Compound	Space group	Functional	Remark	Magnetic moment [μB/formula unit]
triclinic AgSb₂F₁₂	P-1	r2SCAN+rVV10	-	0.00
orthorhombic CrAg₅	Cmmm	MS-PBEl	another spin order may be lower	4.44
cubic Ni₇Sn	Fm-3m	GAM	-	2.92
tetragonal LuCo₂	I4₁/amd	r²SCAN	-	2.28
monoclinic BiFeO₂F₂	C2/c	PBE+U	-	0.00
orthorhombic LuHf₂Pt₃Sn₂Bi	Imm2	r²SCAN	-	0.00
rhombohedral MgGa₂Se₄	R-3m	rev-vdW-DF2	-	0.00
triclinic LuWO₄	P-1	r2SCAN+U	-	0.00